Simulation summary

Q: What does r2SCAN+rVV10 give for C$_{16}$H$_{18}$O$_{2}$ (C2/c)?
A: The mean Bader charge (C) is 0.10 e, the mean Bader charge (H) is 0.04 e and the mean Bader charge (O) is -1.16 e.